Calculated properties

Task: estimate the r²SCAN result for Sr2PdAg3In4 [P-4m2].
Answer: convex hull distance ΔE_hull 53 meV/atom, cohesive energy 3.00 eV atom⁻¹, DOS at EF 0.51 per eV per atom, bare Sommerfeld coefficient 12.0 mJ/(mol K²) and density 7.06 g/cc

Task: estimate the r2SCAN+rVV10 result for triclinic IrNb₄Se₁₀ [P-1].
Answer: convex hull distance ΔE_hull 70 meV/atom, cohesive energy 4.95 eV atom⁻¹, DOS at EF 0.36 per eV per atom, bare Sommerfeld coefficient 12.6 mJ/(mol K²), density 6.64 g/cc and formation energy with SOC -0.836 eV atom⁻¹

Task: estimate the r²SCAN result for cubic SrMg₃ [Fm-3m].
Answer: convex hull distance ΔE_hull 77 meV/atom, cohesive energy 1.75 eV atom⁻¹, DOS at EF 0.54 per eV per atom, bare Sommerfeld coefficient 5.12 mJ/(mol K²) and density 2.35 g/cc

Q: What does r²SCAN give for SrLaZnIn [F-43m]?
A: The convex hull distance ΔE_hull is 59 meV/atom, the cohesive energy is 2.82 eV atom⁻¹, the DOS at EF is 0.44 per eV per atom, the bare Sommerfeld coefficient is 4.16 mJ/(mol K²) and the density is 5.58 g/cc.

Q: What does r²SCAN give for orthorhombic NiRhGe₂ [Pmc2₁]?
A: The convex hull distance ΔE_hull is 0.0 meV/atom, the cohesive energy is 4.88 eV atom⁻¹, the DOS at EF is 0.36 per eV per atom, the bare Sommerfeld coefficient is 3.36 mJ/(mol K²) and the density is 8.96 g/cc.

Q: What does r²SCAN give for tetragonal Y₃Pt₁₂Al [P4/mmm]?
A: The convex hull distance ΔE_hull is 13 meV/atom, the cohesive energy is 6.22 eV atom⁻¹, the DOS at EF is 0.66 per eV per atom, the bare Sommerfeld coefficient is 25.0 mJ/(mol K²), the density is 16.49 g/cc and the formation energy with SOC is -0.923 eV atom⁻¹.

Task: estimate the r²SCAN result for tetragonal Ni₅Zn₄Ga [P4/mmm].
Answer: convex hull distance ΔE_hull 12 meV/atom, cohesive energy 3.48 eV atom⁻¹, DOS at EF 0.38 per eV per atom, bare Sommerfeld coefficient 8.9 mJ/(mol K²) and density 8.91 g/cc

Task: estimate the r²SCAN result for LaNi2Ga2 [I4/mmm].
Answer: convex hull distance ΔE_hull 27 meV/atom, cohesive energy 4.33 eV atom⁻¹, DOS at EF 0.88 per eV per atom, bare Sommerfeld coefficient 10.30 mJ/(mol K²) and density 7.45 g/cc

Task: estimate the r²SCAN result for orthorhombic Ca₂AgAu₂ [Immm].
Answer: convex hull distance ΔE_hull 22 meV/atom, cohesive energy 3.44 eV atom⁻¹, DOS at EF 0.41 per eV per atom, bare Sommerfeld coefficient 4.85 mJ/(mol K²), density 8.23 g/cc and formation energy with SOC -0.671 eV atom⁻¹

Q: What does r²SCAN give for La2ZnGa4Al3 [P-4m2]?
A: The convex hull distance ΔE_hull is 34 meV/atom, the cohesive energy is 3.68 eV atom⁻¹, the DOS at EF is 0.28 per eV per atom, the bare Sommerfeld coefficient is 6.7 mJ/(mol K²) and the density is 5.74 g/cc.

Task: estimate the r²SCAN result for cubic La₂AuIn [Fm-3m].
Answer: convex hull distance ΔE_hull 101 meV/atom, cohesive energy 4.10 eV atom⁻¹, DOS at EF 0.69 per eV per atom, bare Sommerfeld coefficient 6.56 mJ/(mol K²), density 8.35 g/cc and formation energy with SOC -0.682 eV atom⁻¹

Task: estimate the r²SCAN result for orthorhombic AgAu₅Zn₂ [Pbam].
Answer: convex hull distance ΔE_hull 29 meV/atom, cohesive energy 2.99 eV atom⁻¹, DOS at EF 0.28 per eV per atom, bare Sommerfeld coefficient 5.28 mJ/(mol K²), density 15.28 g/cc and formation energy with SOC -0.135 eV atom⁻¹

Q: What does r²SCAN give for orthorhombic Sc₆OsZn₅ [Cmmm]?
A: The convex hull distance ΔE_hull is 0.0 meV/atom, the cohesive energy is 3.76 eV atom⁻¹, the DOS at EF is 0.65 per eV per atom, the bare Sommerfeld coefficient is 18.4 mJ/(mol K²), the density is 6.02 g/cc and the formation energy with SOC is -0.452 eV atom⁻¹.

Task: estimate the r²SCAN result for triclinic Ni₇Rh₂Pd [P-1].
Answer: convex hull distance ΔE_hull 35 meV/atom, cohesive energy 4.72 eV atom⁻¹, DOS at EF 0.99 per eV per atom, bare Sommerfeld coefficient 23.4 mJ/(mol K²) and density 10.15 g/cc

Task: estimate the r²SCAN result for tetragonal BiOTeSe₂ [P4/nmm].
Answer: convex hull distance ΔE_hull 38 meV/atom, cohesive energy 3.00 eV atom⁻¹, DOS at EF 0.14 per eV per atom, bare Sommerfeld coefficient 1.70 mJ/(mol K²), density 7.36 g/cc and formation energy with SOC -0.417 eV atom⁻¹

Experiment gives BaAg2Sn2 (ThCr2Si2 type, I4/mmm) a density of 7.47 g/cm³ (X-ray density, X-ray diffraction).
Q: What does r²SCAN give for tetragonal BaAg₂Sn₂ [P4/nmm]?
A: The convex hull distance ΔE_hull is 26 meV/atom, the cohesive energy is 3.27 eV atom⁻¹, the DOS at EF is 0.46 per eV per atom, the bare Sommerfeld coefficient is 5.45 mJ/(mol K²), the density is 7.30 g/cc and the formation energy with SOC is -0.406 eV atom⁻¹.

Q: What does r²SCAN give for tetragonal VPt₅P [P4/mmm]?
A: The convex hull distance ΔE_hull is 0.0 meV/atom, the cohesive energy is 5.74 eV atom⁻¹, the DOS at EF is 0.42 per eV per atom, the bare Sommerfeld coefficient is 7.00 mJ/(mol K²), the density is 16.63 g/cc and the formation energy with SOC is -0.493 eV atom⁻¹.

Task: estimate the r2SCAN+U result for monoclinic Co₅Cr₃O₁₆ [Cm].
Answer: convex hull distance ΔE_hull 218 meV/atom, DOS at EF 0.14 per eV per atom, bare Sommerfeld coefficient 8.2 mJ/(mol K²) and density 5.03 g/cc

Task: estimate the r²SCAN result for tetragonal Ca₂HfRh₅Si₂ [P4/mbm].
Answer: convex hull distance ΔE_hull 30 meV/atom, cohesive energy 5.59 eV atom⁻¹, DOS at EF 0.27 per eV per atom, bare Sommerfeld coefficient 6.4 mJ/(mol K²), density 8.31 g/cc and formation energy with SOC -0.886 eV atom⁻¹

Q: What does r²SCAN give for monoclinic TaFe₂Pd₈ [C2/m]?
A: The convex hull distance ΔE_hull is 38 meV/atom, the cohesive energy is 4.81 eV atom⁻¹, the DOS at EF is 0.54 per eV per atom, the bare Sommerfeld coefficient is 13.9 mJ/(mol K²), the density is 11.74 g/cc and the formation energy with SOC is -0.256 eV atom⁻¹.

Q: What does r²SCAN give for tetragonal Y₄NiIn₃ [P4/mmm]?
A: The convex hull distance ΔE_hull is 62 meV/atom, the cohesive energy is 4.08 eV atom⁻¹, the DOS at EF is 0.54 per eV per atom, the bare Sommerfeld coefficient is 10.16 mJ/(mol K²) and the density is 6.40 g/cc.

Task: estimate the r²SCAN result for MnIr6Ga5 [Cmmm].
Answer: convex hull distance ΔE_hull 0.0 meV/atom, cohesive energy 5.49 eV atom⁻¹, DOS at EF 0.15 per eV per atom, bare Sommerfeld coefficient 4.2 mJ/(mol K²), density 15.56 g/cc and formation energy with SOC -0.451 eV atom⁻¹

Task: estimate the r²SCAN result for monoclinic Ti₄Ta₂Ga₃C₃ [C2/c].
Answer: convex hull distance ΔE_hull 0.0 meV/atom, cohesive energy 6.30 eV atom⁻¹, DOS at EF 0.35 per eV per atom, bare Sommerfeld coefficient 10.0 mJ/(mol K²), density 8.04 g/cc and formation energy with SOC -0.798 eV atom⁻¹

Q: What does r²SCAN give for cubic PrHg [Pm-3m]?
A: The convex hull distance ΔE_hull is 0.0 meV/atom, the DOS at EF is 1.01 per eV per atom, the bare Sommerfeld coefficient is 4.76 mJ/(mol K²), the density is 9.99 g/cc, the total magnetization excluding 4f moments is 0.48 μB per formula unit and the formation energy with SOC is -0.588 eV atom⁻¹.